Computed values

K2IrCl5·H2O (space group Pnma) was studied in r2SCAN, where its H 1s orbital occupancy per atom equals 0.4, its occupied H 1s band center relative to the valence band maximum equals -8.96 eV, its Cl 3p orbital occupancy per atom equals 5.5 and its occupied Cl 3p band center relative to the valence band maximum equals -2.93 eV.
RbCrV2O7 (space group P2/c, no. 13) was studied in r2SCAN+U, where its O 2p orbital occupancy per atom equals 4.8 and its occupied O 2p band center relative to the valence band maximum equals -3.28 eV.
Within r2SCAN, YScV2O8 (space group I-4m2) is found to have an O 2p orbital occupancy per atom of 4.8 and an occupied O 2p band center relative to the valence band maximum of -2.06 eV.
Within r2SCAN, TlLuBeF6 (space group P21/m, no. 11) is found to have a Tl 6s orbital occupancy per atom of 1.8, an occupied Tl 6s band center relative to the valence band maximum of -1.33 eV, a Tl 6p orbital occupancy per atom of 0.3, an occupied Tl 6p band center relative to the valence band maximum of -3.06 eV, a Lu 5d orbital occupancy per atom of 1.0 and an occupied Lu 5d band center relative to the valence band maximum of -3.77 eV.